Sr2IF3 (#12) was studied in r2SCAN shifted to the HSE06 gap+SOC, where its onset of direct absorption at 1 per μm equals 5.08 eV, its theoretical onset above band gap equals 0.11 eV, its onset of direct absorption at 10 per μm equals 5.69 eV, its direct absorption at 589 nm equals 0.00 per μm and its efficiency of an ideal solar cell 0.5 μm thick by direct absorption equals 0.0 %.
Cr4Cu3S8 (#160) was studied in r2SCAN, where its volume equals 17.0 Å³ per atom.